Task: estimate the r2SCAN+rVV10 result for monoclinic C₁₄H₁₃NO [Pc, #7].
Answer: unit cell volume (58 atoms) 516.8 Å³ and volume per atom 8.910 Å³

Task: estimate the HISS result for rhombohedral Cd₂HgZn₂S₅ [R3m, #160].
Answer: unit cell volume (hexagonal axes) 686.4 Å³ and number of formula units Z 3

Task: estimate the r²SCAN result for HfMo2 [Fd-3m].
Answer: unit cell volume (24 atoms) 429.6 Å³

Q: What does PBEsol give for rhombohedral HfNb₃S₆ [R3̄, #148]?
A: The unit cell volume (hexagonal axes) is 1220 Å³ and the number of atoms in the cell is 60.

Task: estimate the PET-MAD-S 1.6 (machine-learned potential) result for tetragonal Ca₂MoO₄ [I4/mmm, #139].
Answer: unit cell volume (Z = 2) 181.1 Å³ and volume per atom 12.94 Å³

Q: What does r²SCAN give for hexagonal scandium mononitride [P6₃/mmc, #194]?
A: The unit cell volume (12 atoms) is 136.8 Å³.

Task: estimate the PBEsol result for tetragonal HfWO₅ [I4mm, #107].
Answer: unit cell volume (14 atoms) 268.5 Å³ and volume per atom 19.18 Å³

Q: What does r²SCAN give for rhombohedral Ca₂Cu₅Au₁₂ [R3̄m, #166]?
A: The unit cell volume (hexagonal axes, Z = 3) is 1016 Å³.

Q: What does r²SCAN give for monoclinic In₂Ga₂P₂SbAs [Pm, #6]?
A: The unit cell volume is 204.9 Å³ and the number of formula units Z is 1.

Task: estimate the PBEsol result for hexagonal ZrHfC₂ [P6̄m2, #187].
Answer: unit cell volume 49.76 Å³, number of formula units Z 1 and volume per atom 12.44 Å³

Q: What does r2SCAN+rVV10 give for rhombohedral KLuSe₂ [R3̄m, #166]?
A: The unit cell volume (hexagonal axes) is 329.6 Å³ and the number of formula units Z is 3.

Q: What does r2SCAN-L give for HfNb2Ti3N6 [P312]?
A: The unit cell volume is 127.6 Å³ and the number of atoms in the cell is 12.

Q: What does mBEEF give for cubic SbGaO₃ [Pm3̄m, #221]?
A: The unit cell volume is 56.04 Å³, the number of atoms in the cell is 5 and the volume per atom is 11.21 Å³.

Q: What does r²SCAN give for ZrPtSn [F-43m]?
A: The unit cell volume is 259.4 Å³ and the number of formula units Z is 4.

Task: estimate the r2SCAN+D4 result for BiZr4Te3 [P-6m2].
Answer: unit cell volume 196.6 Å³ and number of atoms in the cell 8

Q: What does PBE+U give for Ba3V4O9 [C2]?
A: The unit cell volume (Z = 2) is 435.5 Å³.